DFT results

Zr2CuAl8 (space group P4/mmm) was studied in r2SCAN, where its states at the Fermi level per eV per atom of its element (Zr 4d) equals 0.72, its states at the Fermi level per eV per atom of its element (Cu 3d) equals 0.11 and its states at the Fermi level per eV per atom of its element (Al 3p) equals 0.20.
orthorhombic Sn$_{2}$GeSiO$_{8}$ (space group Imm2) was studied in PBEsol, where its calculated widest gap near the Fermi level equals 1.676 eV and its calculated gap between filled and empty levels equals 1.676 eV.